We ran r2SCAN meta-GGA on vanadium iridium antimonide (V6IrSb) (space group Pm-3) and found that its electric field gradient V_zz at V is 3.80 ×10²¹ V/m², its η_Q(V) is 0.27, its absolute value of eQV_zz/h at the vanadium nucleus is 4.78 MHz, its highest pure quadrupole resonance frequency of vanadium is 1.02 MHz, its electric field gradient V_zz at Ir is 0.00 ×10²¹ V/m² and its electric field gradient V_zz at Sb is 0.00 ×10²¹ V/m². When the Th-Mn compound Th6Mn23 (space group Fm-3m) is calculated with r2SCAN meta-GGA, the electric field gradient V_zz at Th is 24.2 ×10²¹ V/m², the η_Q(Th) is 0.00, the absolute value of eQV_zz/h at the thorium nucleus is 1818 MHz and the highest pure quadrupole resonance frequency of thorium is 545 MHz. We ran r2SCAN meta-GGA on BaIr2Cu (space group R3m) and found that its electric field gradient V_zz at Ba is -18.8 ×10²¹ V/m², its η_Q(Ba) is 0.00, its absolute value of eQV_zz/h at the barium nucleus is 107 MHz, its highest pure quadrupole resonance frequency of barium is 53.6 MHz, its electric field gradient V_zz at Cu is 5.49 ×10²¹ V/m² and its η_Q(Cu) is 0.00. When titanium silver carbide (Ti2AgC) (space group R-3m) is calculated with r2SCAN meta-GGA, the electric field gradient V_zz at Ti is 2.34 ×10²¹ V/m², the η_Q(Ti) is 0.00, the absolute value of eQV_zz/h at the titanium nucleus is 14.0 MHz, the highest pure quadrupole resonance frequency of titanium is 3.00 MHz, the electric field gradient V_zz at Ag is -5.16 ×10²¹ V/m² and the η_Q(Ag) is 0.00. We ran r2SCAN meta-GGA on niobium nickel boride (NbNiB3) (space group Cmcm) and found that its electric field gradient V_zz at Nb is 4.06 ×10²¹ V/m², its η_Q(Nb) is 0.78, its absolute value of eQV_zz/h at the niobium nucleus is 31.4 MHz, its highest pure quadrupole resonance frequency of niobium is 4.97 MHz, its electric field gradient V_zz at Ni is -4.19 ×10²¹ V/m² and its η_Q(Ni) is 0.63. When La2Zn2Ga (space group C2/m) is calculated with r2SCAN meta-GGA, the electric field gradient V_zz at Ga is 1.76 ×10²¹ V/m², the η_Q(Ga) is 0.22, the absolute value of eQV_zz/h at the gallium nucleus is 7.28 MHz and the highest pure quadrupole resonance frequency of gallium is 3.67 MHz. When the Zn-Ga-Al compound ZnGa8Al5 (space group I-4) is calculated with r2SCAN meta-GGA, the electric field gradient V_zz at Zn is -4.53 ×10²¹ V/m², the η_Q(Zn) is 0.00, the absolute value of eQV_zz/h at the zinc nucleus is 13.4 MHz and the highest pure quadrupole resonance frequency of zinc is 4.01 MHz. We ran r²SCAN+U on ytterbium palladium tungsten oxide (Yb2PdWO6) (space group C2/m) and found that its electric field gradient V_zz at W is -23.0 ×10²¹ V/m² and its η_Q(W) is 0.50. When Co(BC4N4)2·2H2O (space group C2) is calculated with r²SCAN+rVV10, the electric field gradient V_zz at Co is -13.1 ×10²¹ V/m², the η_Q(Co) is 0.27, the absolute value of eQV_zz/h at the cobalt nucleus is 133 MHz and the highest pure quadrupole resonance frequency of cobalt is 28.2 MHz. When Fr2AlTe3O12 (space group R-3m) is calculated with r2SCAN meta-GGA, the electric field gradient V_zz at Fr is 2.52 ×10²¹ V/m², the η_Q(Fr) is 0.00, the electric field gradient V_zz at Al is -0.46 ×10²¹ V/m², the η_Q(Al) is 0.00, the absolute value of eQV_zz/h at the aluminum nucleus is 1.63 MHz and the highest pure quadrupole resonance frequency of aluminum is 0.489 MHz. When copper molybdenum fluoride (CuMoF6) (space group I4/mmm) is calculated with r²SCAN+U, the electric field gradient V_zz at Cu is 27.2 ×10²¹ V/m², the η_Q(Cu) is 0.00, the absolute value of eQV_zz/h at the copper nucleus is 145 MHz, the highest pure quadrupole resonance frequency of copper is 72.4 MHz, the electric field gradient V_zz at Mo is -10.5 ×10²¹ V/m² and the η_Q(Mo) is 0.00. When the Y-Cu-Zn compound Y2Cu3Zn4 (space group Fmmm) is calculated with r2SCAN meta-GGA, the electric field gradient V_zz at Y is -1.67 ×10²¹ V/m², the η_Q(Y) is 0.07, the electric field gradient V_zz at Zn is -3.72 ×10²¹ V/m², the η_Q(Zn) is 0.39, the absolute value of eQV_zz/h at the zinc nucleus is 11.0 MHz and the highest pure quadrupole resonance frequency of zinc is 3.20 MHz. We ran r²SCAN+rVV10 on Fr2H2Po (space group C2/c) and found that its electric field gradient V_zz at Fr is 3.76 ×10²¹ V/m², its η_Q(Fr) is 0.04, its electric field gradient V_zz at H is 3.12 ×10²¹ V/m², its η_Q(H) is 0.00, its absolute value of eQV_zz/h at the hydrogen nucleus is 0.215 MHz and its highest pure quadrupole resonance frequency of hydrogen is 0.162 MHz. When the Ca-Ni-Zn compound CaNi4Zn (space group F-43m) is calculated with r2SCAN meta-GGA, the electric field gradient V_zz at Ca is 0.00 ×10²¹ V/m², the electric field gradient V_zz at Ni is -1.34 ×10²¹ V/m², the η_Q(Ni) is 0.00, the absolute value of eQV_zz/h at the nickel nucleus is 5.27 MHz, the highest pure quadrupole resonance frequency of nickel is 2.63 MHz and the electric field gradient V_zz at Zn is 0.00 ×10²¹ V/m². We ran r2SCAN meta-GGA on the Y-Mg compound Y2Mg7 (space group Cmcm) and found that its electric field gradient V_zz at Y is -2.02 ×10²¹ V/m² and its η_Q(Y) is 0.43. When the Y-Zn-Al compound Y2ZnAl2 (space group Immm) is calculated with r2SCAN meta-GGA, the electric field gradient V_zz at Al is -1.66 ×10²¹ V/m², the η_Q(Al) is 0.50, the absolute value of eQV_zz/h at the aluminum nucleus is 5.87 MHz and the highest pure quadrupole resonance frequency of aluminum is 1.69 MHz. We ran r2SCAN meta-GGA on the Nb-V-Sn compound NbV4Sn (space group F-43m) and found that its electric field gradient V_zz at Nb is 0.00 ×10²¹ V/m², its electric field gradient V_zz at V is -3.15 ×10²¹ V/m², its η_Q(V) is 0.00, its absolute value of eQV_zz/h at the vanadium nucleus is 3.96 MHz, its highest pure quadrupole resonance frequency of vanadium is 0.848 MHz and its electric field gradient V_zz at Sn is 0.00 ×10²¹ V/m². We ran r2SCAN meta-GGA on zirconium titanium antimonide (ZrTiSb2) (space group P2_1) and found that its electric field gradient V_zz at Zr is 2.59 ×10²¹ V/m², its η_Q(Zr) is 0.33, its absolute value of eQV_zz/h at the zirconium nucleus is 11.0 MHz, its highest pure quadrupole resonance frequency of zirconium is 3.24 MHz, its electric field gradient V_zz at Ti is 1.64 ×10²¹ V/m² and its η_Q(Ti) is 0.29. When Ca7PoBr12 (space group R-3) is calculated with r²SCAN+rVV10, the electric field gradient V_zz at Po is 0.20 ×10²¹ V/m² and the η_Q(Po) is 0.00. We ran r2SCAN meta-GGA on tantalum niobium silicide (Ta2NbSi6) (space group C222) and found that its electric field gradient V_zz at Ta is 6.77 ×10²¹ V/m², its η_Q(Ta) is 0.84, its absolute value of eQV_zz/h at the tantalum nucleus is 519 MHz, its highest pure quadrupole resonance frequency of tantalum is 103 MHz, its electric field gradient V_zz at Nb is -2.64 ×10²¹ V/m² and its η_Q(Nb) is 0.89. We ran r2SCAN meta-GGA on B20 MnSi and found that its electric field gradient V_zz at Mn is 0.08 ×10²¹ V/m², its η_Q(Mn) is 0.00, its absolute value of eQV_zz/h at the manganese nucleus is 0.608 MHz, its highest pure quadrupole resonance frequency of manganese is 0.182 MHz, its electric field gradient V_zz at Si is -3.31 ×10²¹ V/m² and its η_Q(Si) is 0.00. When ReTe2Cl4 (space group I-4) is calculated with r²SCAN+rVV10, the electric field gradient V_zz at Re is -8.54 ×10²¹ V/m², the η_Q(Re) is 0.19, the absolute value of eQV_zz/h at the rhenium nucleus is 401 MHz and the highest pure quadrupole resonance frequency of rhenium is 119 MHz. When SrMnS2 (space group Cmcm) is calculated with r2SCAN meta-GGA, the electric field gradient V_zz at Sr is 3.41 ×10²¹ V/m², the η_Q(Sr) is 0.57, the absolute value of eQV_zz/h at the strontium nucleus is 25.1 MHz, the highest pure quadrupole resonance frequency of strontium is 4.08 MHz, the electric field gradient V_zz at Mn is 2.22 ×10²¹ V/m² and the η_Q(Mn) is 0.24. We ran r²SCAN+U on cesium lithium plutonium bromide (CsLiPuBr5) (space group C2/c) and found that its electric field gradient V_zz at Cs is 7.02 ×10²¹ V/m², its η_Q(Cs) is 0.12, its absolute value of eQV_zz/h at the cesium nucleus is 0.582 MHz, its highest pure quadrupole resonance frequency of cesium is 0.125 MHz, its electric field gradient V_zz at Li is -0.026 ×10²¹ V/m² and its η_Q(Li) is 0.58.